Simulation summary

CaAlBiO (P63mc) by PET-MAD-S 1.6+D3(BJ) (machine-learned potential) → unit-cell volume 175.7 Å³, number of atoms in the cell 8
Co5Pt3Ni2 (P4/mmm) by GGA-PBEsol → unit-cell volume 119.8 Å³, number of atoms in the cell 10
orthorhombic ZrMnNi (No. 38) by GGA-PBE → unit-cell volume 343.2 Å³, number of atoms in the cell 24
monoclinic Li5Fe4Co2As6 (No. 3) by r²SCAN → unit-cell volume (17 atoms) 275.2 Å³
Sc2ZnO4 (R3m) by LDA → unit-cell volume (hexagonal axes, 21 atoms) 247.3 Å³, volume per atom 11.78 Å³
tetragonal Hf2Ti2O (No. 123) by BEEF-vdW → unit-cell volume 81.63 Å³, number of formula units Z 1
tetragonal Mn3Co4Pb (No. 123) by SOGGA → unit-cell volume (8 atoms) 98.19 Å³
Hf4SSe6Te (P3m1) by PBE+D3(BJ) → unit-cell volume (12 atoms) 292.1 Å³
In5Sn3 (P21/m) by r²SCAN → unit-cell volume 519.0 Å³, number of formula units Z 2, volume per atom 32.44 Å³
Ca2MgTe3 (P-3m1) by LDA → unit-cell volume 170.6 Å³, number of atoms in the cell 6, volume per atom 28.44 Å³
stannite Cu2CdSnSe4 (I-42m) by CHGNet 0.3.0+D3(BJ) (machine-learned potential) → unit-cell volume (Z = 2) 389.2 Å³
BaCaSr2Zr4O12 (Imm2) by GGA-PBEsol → unit-cell volume 570.7 Å³, number of formula units Z 2
orthorhombic Cs3Ag3Bi2 (No. 63) by r²SCAN → unit-cell volume (32 atoms) 1284 Å³, volume per atom 40.13 Å³
monoclinic Lu7Sc5O18 (No. 14) by HSE → unit-cell volume 729.0 Å³, number of atoms in the cell 60
ZrTaRu2 (P4/mmm) by PET-OMat-S (machine-learned potential) → unit-cell volume (Z = 1) 67.01 Å³
monoclinic NbRh (No. 10) by r²SCAN → unit-cell volume 94.06 Å³, number of formula units Z 3, volume per atom 15.68 Å³
cubic MgScPdIn (No. 216) by HSE → unit-cell volume 308.6 Å³, number of formula units Z 4
tetragonal Cs2TeBr4I2 (No. 139) by LDA → unit-cell volume (Z = 2) 651.6 Å³
ScGaP2S6 (R3) by r²SCAN+rVV10 → unit-cell volume (hexagonal axes, Z = 3) 737.4 Å³, volume per atom 24.58 Å³
hexagonal Zr6RuTeSe (No. 174) by AM05 → unit-cell volume 180.9 Å³, number of formula units Z 1
tetragonal Zr4AuIn3 (No. 123) by GGA-PBEsol → unit-cell volume 165.1 Å³, number of formula units Z 1
hexagonal BaSrMn2O6 (No. 187) by MACE-MPA-0 (machine-learned potential) (remark: not the ground state) → unit-cell volume 138.1 Å³, number of atoms in the cell 10
orthorhombic Ta3VS10 (No. 38) by AM05 → unit-cell volume (28 atoms) 772.5 Å³
Ag4InBi3Sb4 (Pm) by optB88-vdW → unit-cell volume 310.0 Å³, number of formula units Z 1